Calculated properties

We ran DFT (r2SCAN) on LuGeNO2 (Imma) (on the lattice of LaGeNO2) and found that its lowest zone-center optical phonon frequency (negative if imaginary) is -163.4 1/cm.
We ran hybrid DFT (HSE06) on NiAgIn4 (P4/mmm) and found that its lowest zone-center optical phonon frequency (negative if imaginary) is 70.62 1/cm.
When tetragonal Ag2ScGaSe4 (I-4, no. 82) is calculated with PBE0, the lowest zone-center optical phonon frequency (negative if imaginary) is 29.74 1/cm.
When trigonal HfMoS3Te (P3m1, no. 156) is calculated with r²SCAN+D3(BJ), the lowest zone-center optical phonon frequency (negative if imaginary) is 22.55 1/cm.